At the PET-OMat-S (machine-learned potential) level, Cr6AlSi (chromium aluminum silicide) [No. 123] shows a shear modulus (Hill average) of 107.7 GPa, a Young's modulus (Hill average) of 261.1 GPa, an elastic constant C11 of 299.8 GPa, an elastic constant C12 of 56.71 GPa, an elastic constant C13 of 88.21 GPa and an elastic constant C33 of 296.0 GPa.
According to PET-OMat-S (machine-learned potential), NaHgSb (sodium mercury antimonide) [No. 129] has a shear modulus (Hill average) of 6.45 GPa, a Young's modulus (Hill average) of 17.70 GPa, an elastic constant C11 of 30.83 GPa, an elastic constant C12 of 16.21 GPa, an elastic constant C13 of 19.15 GPa and an elastic constant C33 of 38.15 GPa.
According to PET-OMat-S (machine-learned potential), Mo2Ru2CoIrSi6 [No. 42] has a shear modulus (Hill average) of 63.02 GPa, a Young's modulus (Hill average) of 170.6 GPa, a highest zone-centre vibration of the computed cell of 363.7 cm⁻¹, an energy of mixing from MoRuCoSi3 and MoRuIrSi3 in the Pmm2 structure of -1.449 meV/atom, a Poisson's ratio (Hill average) of 0.354 and a longitudinal speed of sound in a polycrystal of 6.159 km/s.
According to DFT (PBEsol), Ga2BAs3 [No. 156] has a shear modulus (Hill average) of 52.52 GPa, a Young's modulus (Hill average) of 129.9 GPa, an elastic constant C11 of 150.2 GPa, an elastic constant C12 of 45.84 GPa, an elastic constant C13 of 39.87 GPa and an elastic constant C33 of 192.1 GPa.
At the MACE-MPA-0 (machine-learned potential) level, Fe5Hg intermetallic [No. 65] shows a shear modulus (Hill average) of 61.02 GPa, a Young's modulus (Hill average) of 162.6 GPa, a Poisson's ratio (Hill average) of 0.332, a longitudinal speed of sound in a polycrystal of 4.945 km/s, a transverse speed of sound in a polycrystal of 2.480 km/s and an elastic Debye temperature of 348.8 K.
According to PET-OMat-S (machine-learned potential), Zr2MnZn intermetallic [No. 123] has a shear modulus (Hill average) of 47.30 GPa, a Young's modulus (Hill average) of 126.2 GPa, an elastic constant C11 of 193.2 GPa, an elastic constant C12 of 86.08 GPa, an elastic constant C13 of 100.1 GPa and an elastic constant C33 of 184.4 GPa.
At the PET-OMat-S (machine-learned potential) level, BaSrZn4 intermetallic [No. 44] (remark: doubtful: it relaxed to a cell whose proportions differ from the given one's by over 8%) shows a shear modulus (Hill average) of 7.49 GPa, a Young's modulus (Hill average) of 20.45 GPa, a Poisson's ratio (Hill average) of 0.365, a longitudinal speed of sound in a polycrystal of 2.609 km/s, a transverse speed of sound in a polycrystal of 1.204 km/s and an elastic Debye temperature of 136.2 K.
According to DFT (PBEsol), BaCuPTe4 [No. 82] has a shear modulus (Hill average) of 7.71 GPa, a Young's modulus (Hill average) of 20.96 GPa, an elastic constant C11 of 42.91 GPa, an elastic constant C12 of 20.61 GPa, an elastic constant C13 of 21.27 GPa and an elastic constant C33 of 24.00 GPa.